Calculated properties

Within r²SCAN+rVV10, C13H9NO2 (P21) is found to have an average Bader volume of C of 9.9 Å3, an average Bader volume of H of 5.8 Å3, an average Bader volume of O of 15.8 Å3 and an average Bader volume of N of 16.5 Å3.

Within r²SCAN+rVV10, BiMoS3 (P1) is found to have a density ρ of 5.99 g cm⁻³, a signed distance to the hull of all other phases (positive above) of 80 meV/atom, a cohesive energy Ec of 4.22 eV atom⁻¹ and a DOS(EF) of 0.18 per eV per atom.

A substitutional Mo impurity at the Nb site (next to 2 C and 4 N) in TiNb3C2N2 (I4/mmm) (1 in 12) was studied in r2SCAN, where its substitution energy E_sub equals 1.82 eV.

Within r²SCAN+rVV10, KTbS2 (R-3m) is found to have an avg. on-site spring constant k of K of 42 N/m, an avg. on-site spring constant k of Tb of 138 N/m and an avg. on-site spring constant k of S of 99 N/m.

Ti4CrMnInAl (Pmm2) was studied in r2SCAN, where its formation energy from the elements equals -0.27 eV atom⁻¹.

Within r²SCAN + SOC, La2Zn2O5 (Pnma) is found to have an Eg (r2SCAN+SOC) of 2.27 eV.

The (11-1) surface of MgTeO4 (P2/c) (terminated by O over O and O, from the bulk band edges) was studied in HSE06, where its surface electron affinity χ equals 5.24 eV.

RhAuAl2 (P4/mmm) was studied in r2SCAN, where its hyperbolic spectral bandwidth Δ(ħω) equals 0.00 eV and its average interband dielectric loss factor ε″ over the 800–2500 nm band equals 29.

Ba2Sr(BO3)2 (R-3m) was studied in r2SCAN, where its main component Vzz of the EFG tensor at Ba equals 16.4 ×10²¹ V/m², its (Vxx − Vyy)/Vzz at the Ba site equals 0.00, its Ba quadrupolar coupling constant CQ (absolute value) equals 93.7 MHz, its highest-frequency Ba NQR line equals 46.9 MHz, its main component Vzz of the EFG tensor at Sr equals -8.84 ×10²¹ V/m² and its (Vxx − Vyy)/Vzz at the Sr site equals 0.00.

Within r2SCAN, MgFe2B6 (Immm) is found to have a mean atomic volume of 8.4 Å^3/atom.

Ba2Pd7In12 (P-6) was studied in r2SCAN, where its 5d-projected local density of states at the Fermi level per eV per barium atom equals 0.37, its 4d-projected local density of states at the Fermi level per eV per palladium atom equals 0.18, its 5s-projected local density of states at the Fermi level per eV per indium atom equals 0.051 and its 5p-projected local density of states at the Fermi level per eV per indium atom equals 0.39.

Within HSE06, C12H13N3S (P-1) is found to have a computed smallest direct band-gap energy Eg,dir of 3.66 eV and a computed band gap including spin-orbit coupling of 3.65 eV.

Within r2SCAN, Mg4PdPt5 (Pmmm) is found to have an electronic DOS at the Fermi energy of 0.39 per eV per atom.

Within r²SCAN+rVV10, ordered FrI0.75Cl0.25 (Cmmm) is found to have a number of electrons in occupied 5p states per I atom of 5.7, a centre of gravity of the occupied I 5p states with respect to the top of the valence band of -0.38 eV, a number of electrons in occupied 3p states per Cl atom of 5.8 and a centre of gravity of the occupied Cl 3p states with respect to the top of the valence band of -1.08 eV.

TaNb2W5 (I4/mmm) was studied in r2SCAN, where its unscreened Drude plasma frequency ħω_p equals 7.27 eV, its smallest eigenvalue of the unscreened plasma frequency tensor equals 6.99 eV, its energy of the lowest plasmon mode equals 15.02 eV, its Q_LSP (−ε′/ε″) at 633 nm equals 0.27, its solar absorptance at zero transmittance equals 35 % and its luminous transmittance of a 10 nm thick film equals 22 %.

Zn2Sn3Ta2O13 (P21/c) was studied in r2SCAN, where its density ρ equals 7.54 g cm⁻³, its signed distance to the hull of all other phases (positive above) equals 24 meV/atom and its cohesive energy Ec equals 5.52 eV atom⁻¹.

Sc6GaS4 (Cmcm) was studied in r2SCAN, where its main component Vzz of the EFG tensor at Ga equals -2.88 ×10²¹ V/m², its (Vxx − Vyy)/Vzz at the Ga site equals 0.94, its Ga quadrupolar coupling constant CQ (absolute value) equals 11.9 MHz and its highest-frequency Ga NQR line equals 6.77 MHz.

Within HSE06, Na2TlNbO4 (I-42m) (-2% biaxial strain in the (001) plane) is found to have a computed energy band gap of 4.46 eV.

CaGaAlSe4 (P4/nbm) (at 600 K) was studied in r²SCAN+rVV10, where its κ_lat equals 1.2 W m⁻¹ K⁻¹, its lattice thermal conductivity without isotope scattering equals 1.3 W m⁻¹ K⁻¹, its lattice thermal conductivity at a crystallite size of 100 nm equals 1.0 W m⁻¹ K⁻¹, its thermal diffusivity of the lattice equals 0.76 mm²/s, its isochoric heat capacity Cv equals 1.64 MJ/(m³ K) and its heat-capacity-weighted anharmonic linewidth-to-frequency ratio in percent equals 4.5.

Within r²SCAN+U, Cu2V3(P5TeO20)(PO4) (P1) is found to have a magnetization M of 0.08 μB per atom.

Within r2SCAN, Ni3AuAl2 (P4/mmm) is found to have a 3d-projected local density of states at the Fermi level per eV per nickel atom of 0.59, a 5d-projected local density of states at the Fermi level per eV per gold atom of 0.11 and a 3p-projected local density of states at the Fermi level per eV per aluminum atom of 0.27.

Within r2SCAN, Ru5CuAl6 (Immm) is found to have a main component Vzz of the EFG tensor at Cu of -1.77 ×10²¹ V/m², a (Vxx − Vyy)/Vzz at the Cu site of 0.77, a Cu quadrupolar coupling constant CQ (absolute value) of 9.42 MHz and a highest-frequency Cu NQR line of 5.16 MHz.

SrRhGe (P213) was studied in r2SCAN, where its unscreened plasma frequency equals 3.54 eV, its RMS Fermi velocity equals 3.77 ×10⁵ m/s and its ρ·λ equals 16.1 ×10⁻¹⁶ Ω m².

The (310) surface of BaC4O4 (I4/mcm) (ending in O (out of CO2) over half a plane of Ba, CO (out of CO2) and C, from the bulk band edges) was studied in HSE06, where its surface IP equals 5.89 eV.

Within r2SCAN, a random mixed crystal of Mo0.762V0.238Si2 (P6222) is found to have a mean atomic volume of 13.1 Å^3/atom.

Cu2ZnSiSe2Te2 (Fmm2) was studied in HSE06, where its computed energy band gap equals 1.02 eV.

A two-dimensional structure of TiSnPtS6 (Cm) (2 layers) was studied in rVV10, where its mh* (harmonic average over directions) equals 0.396 m_e.

Within r2SCAN, the (100) surface of B2 YbRh (terminated by a half-occupied layer of Yb over Rh) is found to have a magnetization integrated within the sphere around each topmost Yb atom of 0.34 μ_B.

K3NpO4(O2) (P21/c) was studied in r2SCAN, where its mean atomic volume equals 17.0 Å^3/atom.

Within r2SCAN, Cu3Sn (P63/mmc) (-1% biaxial strain in the (0001) plane) is found to have a lowest zone-center optical phonon frequency (negative if imaginary) of 89.41 cm⁻¹.

C4H10N2S (P21/c) was studied in r²SCAN+rVV10, where its electron effective mass m* equals 5.20 m_e.

Within r²SCAN+rVV10 with HSE06 band edges, Fe on Cd's site in Cd4SeS3 (Pmn21) (site 4b at 0.24 0.66 0.98, in the growth that favours it most) is found to have a charge-state +1 formation energy (EF at the VB maximum) of -0.74 eV, a charge-state 0 formation energy (EF at the VB maximum) of 0.34 eV and a charge-state -1 formation energy (EF at the VB maximum) of 3.07 eV.